Computed values

r2SCAN predicts that AuLa2Ge3 (space group C2/m) (remark: metallic, and in good metals electrons carry most of the heat) has a B/G of 1.64, a longitudinal wave speed cL of 4.28 km/s, a speed of sound (transverse waves) of 2.48 km/s, a vm of 2.75 km/s, a θD of 285 K and a minimum lattice thermal conductivity κ_min of 0.62 W m-1 K-1. r²SCAN+U predicts that cobalt metaborate (space group C2/c) has a B/G of 1.87, a longitudinal wave speed cL of 8.76 km/s, a speed of sound (transverse waves) of 4.89 km/s, a vm of 5.45 km/s, a θD of 815 K and a minimum lattice thermal conductivity κ_min of 2.6 W m-1 K-1.